Computed values

At the r²SCAN+rVV10 level, CaSbSe2F (P4/nmm, tetragonal) shows a plasmonic quality −ε1/ε2 at 633 nm of 0.39, a sunlight absorbed by an opaque piece of 49 %, a width of hyperbolic range of 0.40 eV and a mean interband ε2 from 800 to 2500 nm of 33.
At the r²SCAN+rVV10 level, As4Te3 (R-3m, rhombohedral) shows a plasmonic quality −ε1/ε2 at 633 nm of 0.13, a sunlight absorbed by an opaque piece of 28 %, a daylight through a 10 nm film of 6 %, a width of hyperbolic range of 0.00 eV and a mean interband ε2 from 800 to 2500 nm of 59.
At the r2SCAN level, LaAuSn (P63mc, hexagonal) shows a plasmonic quality −ε1/ε2 at 633 nm of 0.33, a sunlight absorbed by an opaque piece of 45 %, a daylight through a 10 nm film of 27 %, a width of hyperbolic range of 0.00 eV and a mean interband ε2 from 800 to 2500 nm of 20.
At the r2SCAN level, TiMn2Fe (F-43m) shows a plasmonic quality −ε1/ε2 at 633 nm of 0.03, a sunlight absorbed by an opaque piece of 37 %, a daylight through a 10 nm film of 15 % and a mean interband ε2 from 800 to 2500 nm of 54.